monoclinic Pt2MgSi2 (C2/m, monoclinic); r²SCAN; theoretical density: 9.49 g cm⁻³; ΔE vs. competing phases: 43 meV/atom; atomisation energy per atom: 5.21 eV/atom; total density of states (TDOS) at EF: 0.26 per eV per atom
monoclinic AgTl3Te2 (P21/c, monoclinic); r2SCAN+rVV10; K/μ: 2.87; speed of longitudinal sound waves: 2.22 km s⁻¹; transverse wave speed cT: 1.08 km s⁻¹; average elastic wave velocity vm: 1.22 km s⁻¹; Debye temperature θD: 116 K; lower limit of lattice thermal conductivity: 0.25 W/(m K)
Bi2Sn4Se7 (C2/m); r2SCAN with spin–orbit coupling (remark: The undoped crystal's own electrons and holes change the coefficient by 10 μV/K or more up to 10²⁰ per cm³ at 300 K, up to 10²⁰ at 600 K and up to 10²¹ at 900 K, and the second set's often at heavier doping and lower temperature too. Those values, of which some even have their sign reversed, hang on the overlap, and on giving electrons and holes the same relaxation time. r2SCAN can close a real gap. HSE06 gives these bands no gap); conductivity-to-relaxation-time ratio (undoped, most conductive direction, 300 K): 20 ×10¹⁸ per Ω m s; conductivity-to-relaxation-time ratio (undoped, most conductive direction, 600 K): 37 ×10¹⁸ per Ω m s; conductivity-to-relaxation-time ratio (undoped, most conductive direction, 900 K): 51 ×10¹⁸ per Ω m s; second-highest principal conductivity over scattering time at 300 K without doping: 7.9 ×10¹⁸ per Ω m s; second-highest principal conductivity over scattering time at 600 K without doping: 14 ×10¹⁸ per Ω m s; second-highest principal conductivity over scattering time at 900 K without doping: 19 ×10¹⁸ per Ω m s
NaAgSnCl4 (Imma); r²SCAN; r2SCAN gap without SOC: 2.94 eV
monoclinic Ga2Ag2SeSTe2 (C2, monoclinic); GGA-PBEsol; longitudinal sound speed in the polycrystalline material: 3.301 km s⁻¹; transverse elastic wave velocity in the polycrystal: 1.720 km s⁻¹; θD^el: 193.9 K
trigonal Ga2NP (P3m1, trigonal); r²SCAN; theoretical density: 4.920 g cm⁻³; mean nearest-neighbour distance: 2.081 Å; cell length a: 3.524 Å; c: 11.58 Å; first-shell ⟨d⟩ at the Ga site: 2.150 Å
AcCdIn (P63mc); r2SCAN+rVV10; theoretical density: 8.37 g cm⁻³; ΔE vs. competing phases: -41 meV/atom; atomisation energy per atom: 3.17 eV/atom; total density of states (TDOS) at EF: 0.11 per eV per atom
3R-MoSe2 (R3m, rhombohedral), T = 600 K; r2SCAN+rVV10; median group velocity of heat-carrying phonons along the direction of highest thermal conductivity: 2.6 km s⁻¹; median lifetime of heat-carrying phonons along the direction of highest thermal conductivity: 14 ps
ZnPbP8 (P4/nmm); r²SCAN; theoretical density: 3.85 g cm⁻³; ΔE vs. competing phases: 34 meV/atom; atomisation energy per atom: 3.24 eV/atom
orthorhombic Ru2Sr3O7 (Ccce, orthorhombic), T = 300 K; r²SCAN; cubic force at classical thermal amplitudes (% of harmonic): 17; percentage contribution of four-phonon processes to the scattering of heat-carrying phonons: 19; Wigner coherence term as a percentage of total κL: 35
trigonal InLiCs2F6 (P-3m1, trigonal), +0.75% shear, axes [11-20] and [0001]; r2SCAN+rVV10; E_strain: 0.025 meV/atom; shear stress: 0.059 GPa
orthorhombic Hf2B3C (Imm2, orthorhombic); GGA-PBEsol; theoretical electronic band gap: 0.00 eV
tetragonal Zr4Si3Sb5 (P-4m2, tetragonal); r²SCAN; CIE 1976 lightness: 78; CIELAB a*: -3; CIELAB b*: 0.00; CIE 1976 a,b chroma: 3
orthorhombic MoTi3CN3 (Pmm2, orthorhombic); GGA-PBEsol; lowest zone-center optical phonon frequency (negative if imaginary): 127.1 cm⁻¹
tetragonal Al2SbAs (I-42d, tetragonal), hydrogen at an interstitial site, under the most favorable growth conditions for the defect; r2SCAN+rVV10 with HSE06 band edges; midgap formation energy: 1.58 eV
beta-Si3N4 (P63/m), C on N's site next to Si on N's site; HSE (remark: the host may rearrange around C_N–Si_N(+2)); (2+/0) thermodynamic transition level above the valence band edge: 0.86 eV; (2+/0) thermodynamic transition level below the conduction band edge: 4.92 eV